irarsite (IrAsS) [P213] by Slack's formula on r2SCAN's elastic constants => lattice thermal conductivity at 300 K from the Slack model 24.9 W/mK
CoBO3 [R-3c] by Slack's formula on r2SCAN+U's elastic constants => lattice thermal conductivity at 300 K from the Slack model 45.9 W/mK